Simulation summary

Crystal, Symmetry, Case, Functional, Remark, Result
Ba3SnTe4, Pmm2, -, r2SCAN, -, transverse sound velocity v_t of the polycrystalline aggregate 1.744 km/s; Debye temperature from elastic constants 166.2 K
Ca2MnVO7, Cm, -, r²SCAN+U and HSE06, -, high-frequency dielectric constant 3.48; vibrational part of the static dielectric constant 6.36; index of refraction 1.86; Δn 0.081; reflectivity below the band gap 0.091; electronic polarizability volume 17.2 Å³ per formula unit
Ca7Cu8NiO16, Amm2, (001) face, r2SCAN, may be polar, surface energy γ 1.15 J/m²
ordered ZrNiCuIn0.5Al0.5, P-4m2, -, r2SCAN, -, mean atomic volume 15.1 Å³ per atom
V2S3, P-1, -, r2SCAN, -, log-log slope of magnetic moment versus volume 0.91; bulk modulus −V(∂P/∂V) 69.0 GPa
Li2FeV(PO4)2, P21/m, -, r²SCAN+U, -, minimum P–O interatomic distance 1.52 Å; minimum Fe–O interatomic distance 2.07 Å; minimum Li–O interatomic distance 2.08 Å; minimum V–O interatomic distance 2.12 Å
W in place of Ti at the interface of TiSi(101) on Si(001), -, 1.69×10¹⁴ per cm², HSE06, an idealized interface; the same calculation in r2SCAN failed its lab check, electron injection barrier at the contact 0.50 eV; valence-band Schottky barrier 0.66 eV
"a-BCN:H (38 at.% B, 31 at.% C, 20 at.% N and 11 at.% H, 3.148 g/cc)", -, -, r²SCAN+rVV10, a learned potential made the glass; the glass is under strong stress, "c_v (harmonic, 100 K) 0.0781 J g⁻¹ K⁻¹; c_v (harmonic, 150 K) 0.212 J g⁻¹ K⁻¹; c_v (harmonic, 200 K) 0.386 J g⁻¹ K⁻¹; c_v (harmonic, 250 K) 0.576 J g⁻¹ K⁻¹; c_v (harmonic, 300 K) 0.764 J g⁻¹ K⁻¹; c_v (harmonic, 400 K) 1.10 J g⁻¹ K⁻¹"
CrMnPd14, P4/mmm, -, r2SCAN, -, absolute value of eQV_zz/h at the manganese nucleus 2.18 MHz; highest pure quadrupole resonance frequency of manganese 0.655 MHz
Au2Sn, Pnma, -, r2SCAN, -, Au 5d partial density of states at the Fermi level per eV per Au atom 0.090; Sn 5s partial density of states at the Fermi level per eV per Sn atom 0.098; Sn 5p partial density of states at the Fermi level per eV per Sn atom 0.43
a-Ta15.9Ti9.2Al6.7O68.2, -, -, r²SCAN+rVV10, a learned potential made the glass; this method failed its lab check; its conductivities tend to be low, AF thermal conductivity at 300 K 0.769 W/mK; thermal diffusivity at 300 K 0.333 mm²/s
Y2CoRhB2N2, P-4m2, -, r2SCAN, -, zz component of the Y electric-field-gradient tensor in its principal axis system -7.06 ×10²¹ V/m²; η of the EFG at Y 0.06; zz component of the Co electric-field-gradient tensor in its principal axis system 4.96 ×10²¹ V/m²; η of the EFG at Co 0.00; absolute value of eQV_zz/h at the cobalt nucleus 50.3 MHz; highest pure quadrupole resonance frequency of cobalt 10.8 MHz